| Formula | Symmetry | System | Functional | Result |
|---|---|---|---|---|
| gamma-Bi2WO6 | - | vanadium replacing W | the study of a defect (r2SCAN, against HSE06's band edges) | E_form (mid-gap Fermi level, growth conditions favoring the defect) 0.49 eV |
| 9R-BaRuO3 | R-3m, no. 166 | - | r2SCAN | mean Ba Bader volume 22.2 Å3; mean Ru Bader volume 10.3 Å3; mean O Bader volume 12.2 Å3 |
| Ba3SiSe5 | I4/mcm | - | PBEsol | minimum optical phonon frequency ω_min at the Γ point (imaginary modes negative) 39.44 1/cm |
| ordered Sc0.25In0.25Al0.5N | P-4m2, no. 115 | +2.4% biaxial strain in the (001) plane | r2SCAN | a-axis lattice constant 3.360 Å; lattice parameter c 9.061 Å; theoretical density 4.379 g/cm3; ⟨d_NN⟩ 1.983 Å; minimum first-shell distance around In 2.152 Å; d_max from In to its first coordination shell 2.152 Å |
| NiAu3Sn6 | P21/c, no. 14 | - | r2SCAN | EFG V_zz (Ni) -1.73 ×10²¹ V/m²; EFG asymmetry (Ni) 0.80; modulus of the nickel nuclear quadrupole coupling e²Qq/h 6.76 MHz; Ni NQR frequency ν_NQR (highest line) 3.72 MHz |
| ordered Mg0.25Cd0.5Zn0.25O | Cm, no. 8 | N_O (site 6 of 8), 12.5% N | r2SCAN | total spin magnetic moment of the cell 1 μ_B; maximum site-projected spin moment 0.648 μ_B |
| Bi2Sn2O7 | C2/m, no. 12 | at 12 GPa | HSE06 | calculated lowest direct bandgap 2.745 eV |
| orthorhombic TiSi(001)/hexagonal Cr2AlC(0001) | - | - | r2SCAN+rVV10 | separation work 4.27 J/m2; shortest film–substrate distance 2.33 Å; contact potential difference (CPD) -0.74 eV |